DFT results

1. tetragonal CmOI (P4/nmm, #129): r2SCAN+rVV10 energy above hull (E$_{hull}$) 0.0 meV atom⁻¹, E$_{coh}$ 5.69 eV/atom, density ρ 8.77 g/cm3, total moment μ$_{tot}$ 0.00 μB per formula unit, spin-orbit-corrected formation energy per atom -2.841 eV/atom
2. orthorhombic LiCrCl$_4$ (Imma, #74): r2SCAN+U energy above hull (E$_{hull}$) 28 meV atom⁻¹, density ρ 2.57 g/cm3
3. monoclinic Ce$_2$SiS$_5$ (P2$_1$/c, #14): DFT (r2SCAN) energy above hull (E$_{hull}$) 0.0 meV atom⁻¹, E$_{coh}$ 5.26 eV/atom, density ρ 4.23 g/cm3; vs experimental value: density 4.28 g/cm³ (monoclinic, X-ray density)
4. orthorhombic Cs$_2$NaAlAs$_2$ (Ibam, #72): r2SCAN+rVV10 energy above hull (E$_{hull}$) 0.0 meV atom⁻¹, E$_{coh}$ 2.85 eV/atom, density ρ 4.23 g/cm3